Simulation summary

Within r²SCAN+U, AgPdCrO4 (Imma, #74) is found to have a vibrational entropy at 50 K of 11.2 J/(mol K), a vibrational entropy at 100 K of 35.7 J/(mol K), a vibrational entropy at 200 K of 87.5 J/(mol K), a vibrational entropy at 298 K of 134.4 J/(mol K), a vibrational entropy at 600 K of 239.4 J/(mol K) and a vibrational entropy at 1000 K of 324.8 J/(mol K).